First-principles data

1. KBiBeF6 (space group P21/m): HSE06 theoretical E_gap 6.93 eV
2. HfVMn4 (space group #160): r²SCAN magnetic moment at the Hf site -0.23 μB, magnetic moment at the V site -2.13 μB